## SrCa2P2(10-11) [P-3m1, #164], Ca termination above P
r2SCAN+rVV10 results
surface energy: 0.66 J/m2

## Bi2GeTe4(0001) [R-3m, #166]
r2SCAN+rVV10 results
surface energy: 0.15 J/m2

## YCoSi(100) [P4/nmm, #129], 3.9 Å thick film
r2SCAN meta-GGA results
surface energy: 1.80 J/m2

## La3ScO6(0001) [R-3, #148]
r2SCAN+rVV10 results
remark: perhaps lowered by a distortion
surface energy: 1.19 J/m2

## NaAlTi7O16(001) [Pmm2, #25]
r2SCAN meta-GGA results
remark: may be polar
surface energy: 0.28 J/m2

## Ag8As(100) [I4/mmm, #139], 17.3 Å thick film
DFT-LDA results
remark: doubtful: it includes the strain energy of another functional's geometry
surface energy: 1.44 J/m2

## MgCu2Ga3 [Immm], (015) surface
r2SCAN meta-GGA results
surface energy: 1.00 J/m2

## Ni2RhP [I-4], (100) surface
r2SCAN meta-GGA results
surface energy: 1.91 J/m2

## MgZn2S3(010) [Imm2, #44], ZnS termination above MgS
r2SCAN meta-GGA results
surface energy: 0.54 J/m2

## CsWS3(100) [C2/m, #12]
r2SCAN+rVV10 results
surface energy: 0.22 J/m2

## TlAgS [Pbca], (110) surface
r2SCAN meta-GGA results
surface energy: 0.26 J/m2

## V6MnGa(110) [Pm-3, #200], a half-occupied layer of V termination above 2 V and MnGa
r2SCAN meta-GGA results
surface energy: 2.72 J/m2

## Tl4SI2(130) [Pbam, #55]
r2SCAN+rVV10 results
surface energy: 0.24 J/m2

## Hg2SnSiAs4 [I-4], (100) surface
r2SCAN+rVV10 results
surface energy: 0.72 J/m2

## La2Bi12O14(TeO3)4TeSe2 [Fmm2], (100) surface
r2SCAN+rVV10 results
surface energy: 0.29 J/m2

## YBiTeO6(010) [P212121, #19]
r2SCAN meta-GGA results
surface energy: 0.65 J/m2